First-principles data

compound	space group	theory	remark	net moment per formula unit [μB]
Al$_2$Pd$_5$U	I4/mmm	r²SCAN	the magnetic order is undecided	2.6
Cr$_2$Li$_3$MoO$_6$	C2/m	r²SCAN	doubtful; other calculations of this phase find no net moment	3.0
NiAs-type CrSb	P63/mmc	PBEsol	other calculations of this phase find no net moment	2.80
La2Co2Ge	C2/c	r²SCAN	-	0.00
Co$_2$Ga$_2$La	I4/mmm	r²SCAN	-	0.00
O$_4$ReW	P2$_1$2$_1$2	r²SCAN+U	-	0.00
MgO$_5$Se$_2$	Pbcn	r²SCAN+rVV10	-	0.00
GdLaNO	P2/m	WC	another spin order may be lower	6.90
DyNaSe$_2$	R$\bar{3}$m	HISS	other calculations of this phase find no net moment	5.0
As$_2$BaBe$_2$	P$\bar{3}$m1	r²SCAN	-	0.00
BiMgNi$_2$	Fm$\bar{3}$m	r²SCAN	-	0.00
CdFe$_2$O$_4$	R3m	r²SCAN	-	5.00
Cd$_4$Te$_5$Zn	R3m	r²SCAN	-	0.00
CN$_5$Ti$_6$	R32	r²SCAN	another spin order may be lower	3.36
AlCu$_2$NiSe$_4$	I$\bar{4}$	r²SCAN	-	0.00
LiVF3	Pmn21	r²SCAN+U	-	0.00